DFT results

At the PET-MAD-S 1.6 (machine-learned potential) level, F2 H4 K3 Sc1 (P-1) shows an incompressibility of 22 GPa.

According to r2SCAN meta-GGA, In2 Ir5 Sn5 (I4mm) has a tin 5s occupation number per atom of 1.4, a normalized first moment of the occupied Sn 5s projected density of states about E_F of -7.98 eV, a tin 5p occupation number per atom of 2.5 and a normalized first moment of the occupied Sn 5p projected density of states about E_F of -3.97 eV.

At the r2SCAN meta-GGA level, Ba1 Ir1 La2 Sr1 (P4/mmm) shows a density of electronic states at ε_F of 0.81 per eV per atom.

As measured, Cd1 Cs1 Pr1 Te3 (Cmcm) has a density of 5.515 g/cm³ (orthorhombic, calculated from X-ray cell). According to r²SCAN+rVV10, Cd1 Cs1 Pr1 Te3 (Cmcm) has a D_calc of 5.50 g/cm^3 and a formation energy with respect to competing phases of -21 meV atom⁻¹.

At the r²SCAN+rVV10 level, F1 Rh1 S1 (P3m1) shows an average vibrational frequency of the rhodium atoms of 205 1/cm, an average vibrational frequency of the sulfur atoms of 352 1/cm and an average vibrational frequency of the fluorine atoms of 265 1/cm.

At the r²SCAN+rVV10 level, SiO2-CaO glass (37 mol% CaO, balance SiO2) (remark: a learned potential made the glass; this method failed its lab check; its conductivities tend to be low) shows an Allen–Feldman κ at 600 K of 0.965 W/(m K).

According to r²SCAN+rVV10, Al2O3-HfO2-SiO2 glass (30.7 mol% Al2O3 and 18.3 mol% SiO2, balance HfO2) (remark: a learned potential made the glass) has a harmonic c_V at 100 K of 0.145 J g⁻¹ K⁻¹, a harmonic c_V at 150 K of 0.232 J g⁻¹ K⁻¹, a harmonic c_V at 200 K of 0.306 J g⁻¹ K⁻¹, a harmonic c_V at 250 K of 0.365 J g⁻¹ K⁻¹, a harmonic c_V at 300 K of 0.411 J g⁻¹ K⁻¹ and a harmonic c_V at 400 K of 0.474 J g⁻¹ K⁻¹.

According to r2SCAN meta-GGA, SnGeSi2 (I-42d) has a formation energy of 0.1 eV/atom.

At the r2SCAN meta-GGA level, Be22 Tc1 (Fd-3m) shows a perceptual lightness L* of 79, a colour parameter a* of -5, a CIE b* of 5 and a chroma (C*_ab) of 7.

At the r2SCAN meta-GGA level, Li3 N4 O12 Tl1 (R32) shows a thallium 6s occupation number per atom of 1.9, a mean energy of the filled thallium 6s states measured from the valence band edge of -2.08 eV, a thallium 6p occupation number per atom of 0.5, a mean energy of the filled thallium 6p states measured from the valence band edge of -5.22 eV, a nitrogen 2p occupation number per atom of 1.8 and a mean energy of the filled nitrogen 2p states measured from the valence band edge of -8.12 eV.

At the r2SCAN meta-GGA level, zirconium titanate (ZrTiO4) (I41md) shows a valence-band hole effective mass within the ab plane of 1.8 mₑ and a hole mass parallel to the c-axis of 2.6 mₑ.

At the r2SCAN meta-GGA level, the 119Sn Mössbauer parameters of Eu2 O8 Sn3 (C2/m) shows a mean isomer shift δ with respect to CaSnO3 or SnO2 of 0.44 mm/s.

At the r²SCAN+rVV10 level, C3H6N8Na2O4 (P-1) shows an average electron effective mass of 12.00 mₑ.

At the r2SCAN meta-GGA level, a (10-10)-oriented Al5 Co2 surface (P63/mmc) (terminated by Al over 2 Co) shows a work function φ of 4.3 eV.

According to r2SCAN meta-GGA, Ge2 Sc3 (I-42d) has a V/N of 21 Å³/atom.

According to r2SCAN meta-GGA, Fe1 Ni5 Zn2 (I4/mmm) has a free-carrier plasma frequency of 3.18 eV, a root-mean-square Fermi velocity of 3.46 ×10⁵ m/s, a λ × ρ_0 of 19.6 ×10⁻¹⁶ Ω m², a min. plasma freq. of 2.43 eV, a maximum plasma energy ħω_p of 3.50 eV and a ρλ product along the best axis of 16.3 ×10⁻¹⁶ Ω m².

At the r2SCAN meta-GGA level, Ge2 Ru2 Tm1 (I4/mmm) shows a r2SCAN plasma frequency of 4.33 eV, an electrical resistivity of a square nanowire 8 nm wide at 300 K (r2SCAN) of 27.2 μΩ·cm, a ρ_ph(77 K) from Ziman's formula with r2SCAN of 4.39 μΩ·cm, an electron mean free time in the Drude model at 300 K of 11.02 fs, a r2SCAN relative temperature coefficient of the electron-phonon resistivity, d(ln ρ)/dT, at 300 K of 0.354 % per K and a r2SCAN electrical resistivity anisotropy ratio (max/min) of 1.84.

According to r2SCAN meta-GGA, Ba1 Fe3 Sn6 (Cmcm) has a largest magnetic moment from the spin density integrated over an atomic sphere of 2.49 μB and a ΔE (lowest non-altermagnetic order minus lowest altermagnetic order) of -152 meV per magnetic atom.

According to HSE06 hybrid DFT, SrMoO3(SeO3) (P-1) has a calculated band gap E_g of 3.6 eV.

At the r2SCAN meta-GGA level, Al1 Ca2 In3 Ir2 (Cm) shows a partial DOS of Ca 3d states at E_F per eV and Ca atom of 0.30, a partial DOS of Ir 5d states at E_F per eV and Ir atom of 0.46, a partial DOS of In 5s states at E_F per eV and In atom of 0.060, a partial DOS of In 5p states at E_F per eV and In atom of 0.47 and a partial DOS of Al 3p states at E_F per eV and Al atom of 0.42.

According to r2SCAN meta-GGA, Mo5 W4 Zr1 (P4/mmm) has an average net Bader charge per Zr atom of 1.11 e, an average net Bader charge per W atom of -0.08 e and an average net Bader charge per Mo atom of -0.16 e.

According to r2SCAN meta-GGA, Cu1 Pd1 Se2 (Pmna) has a σ_abs/V for a small spherical nanoparticle in water at λ = 400–700 nm of 19 μm²/μm³ and a σ_abs/V for a small spherical nanoparticle in water at λ = 700–1350 nm of 6.0 μm²/μm³.

According to r²SCAN+rVV10, Br1 Cl2 Sc1 Y1 (C2/m) has an EFG V_zz (Br) of -6.53 ×10²¹ V/m², an EFG asymmetry parameter η at the Br site of 0.86, a Br NQCC (absolute value) of 48.7 MHz and a max. NQR freq. (Br) of 27.2 MHz.

At the r2SCAN meta-GGA level, Ir5 Ru1 V4 (P4/mmm) shows a formation energy of -0.4 eV/atom.

According to r²SCAN+U, Cu3 O4 Ti1 (P2/m) has an asymptotic Curie temperature of -5.7 K.

At the r2SCAN meta-GGA level, Ba1 P6 Rh12 (R-3m) shows a shortest Rh–P bond length of 2.29 Å and a shortest Ba–Rh bond length of 3.57 Å.

According to r2SCAN meta-GGA, InAsO3 (R3m) has a main Raman peak position of 515 1/cm, an integrated intensity of the strongest Raman line as a percentage of the total of 27, a Raman scattering efficiency S of the strongest mode of 55 ×10⁻⁹ per cm per sr, a Raman efficiency summed over all modes of 200 ×10⁻⁹ per cm per sr and a mean optical dielectric constant of 3.54.

At the r2SCAN meta-GGA level, Cs3(SeO4)2 (C2) shows a V/N of 21 Å³/atom.

According to r2SCAN meta-GGA, Ca1 Na2 S4 Zn2 (C2/m) has a m_h* along b of 0.36 mₑ, a hole effective mass at 3° from the c axis of 3.1 mₑ and a valence-band hole effective mass at an angle of 3° to the reciprocal axis a* of 44 mₑ.

According to r2SCAN meta-GGA, a (110)-oriented O4 Pd3 Sr1 surface (Pm-3n) (terminated by a half-occupied layer of SrO2 over Pd) has a half the trace of the surface stress tensor (tensile positive) of 2.3 N/m.

At the r²SCAN+U+rVV10 level, Mn2 Ni1 O6 (C2/m) shows a calculated smallest direct gap of 1.70 eV.

According to r2SCAN meta-GGA, Co1 Fe1 Ni2 (Cmmm) has a partial DOS of Fe 3d states at E_F per eV and Fe atom of 0.40, a partial DOS of Co 3d states at E_F per eV and Co atom of 0.93 and a partial DOS of Ni 3d states at E_F per eV and Ni atom of 0.44.